intermetallic HfNi6Sn (P4/mmm) by r2SCAN → volume-normalized absorption cross section of a small nanosphere in water (400–700 nm) 16 μm²/μm³, volume-normalized absorption cross section of a small nanosphere in water (700–1350 nm) 2.8 μm²/μm³
magnesium zirconium ruthenium silicide MgZr2Ru5Si2 (P4/mbm) by r2SCAN → volume-normalized absorption cross section of a small nanosphere in water (400–700 nm) 11 μm²/μm³, volume-normalized absorption cross section of a small nanosphere in water (700–1350 nm) 4.5 μm²/μm³
Ti2NiGa2 (P4/mbm) by r2SCAN → volume-normalized absorption cross section of a small nanosphere in water (400–700 nm) 13 μm²/μm³, volume-normalized absorption cross section of a small nanosphere in water (700–1350 nm) 4.2 μm²/μm³
intermetallic YRh4In3 (R-3m) by r2SCAN → volume-normalized absorption cross section of a small nanosphere in water (400–700 nm) 16 μm²/μm³, volume-normalized absorption cross section of a small nanosphere in water (700–1350 nm) 5.6 μm²/μm³